Simulation summary

When Ag<sub>4</sub>NiAu (#123) is calculated with DFT-LDA, the unit cell volume (Z = 1) is 90.59 Å³. When Pt<sub>4</sub>Al<sub>3</sub>GaGe<sub>4</sub> (#215) is calculated with DFT (PBEsol), the unit cell volume is 208.6 Å³ and the number of formula units Z is 1. We ran r2SCAN meta-GGA on TiZrCoSi<sub>2</sub> (#22) and found that its unit cell volume is 307.4 Å³ and its number of formula units Z is 4. We ran MACE-MPA-0 (machine-learned potential) on Ba<sub>3</sub>LaMg<sub>10</sub>Si<sub>6</sub> (#107) and found that its unit cell volume is 994.0 Å³, its number of formula units Z is 2 and its volume per atom is 24.85 Å³. We ran r2SCAN meta-GGA on L21 Ru<sub>2</sub>MnGa and found that its unit cell volume is 211.7 Å³ and its number of formula units Z is 4. We ran revPBE+D3(BJ) on Ca<sub>3</sub>BaO (#221) and found that its unit cell volume (Z = 1) is 146.7 Å³ and its volume per atom is 29.34 Å³. We ran r2SCAN meta-GGA on CoNiAlSi (#4) and found that its unit cell volume is 89.68 Å³ and its number of atoms in the cell is 8. We ran r2SCAN meta-GGA on YAuGa<sub>6</sub> (#123) and found that its unit cell volume is 152.9 Å³, its number of formula units Z is 1 and its volume per atom is 19.11 Å³.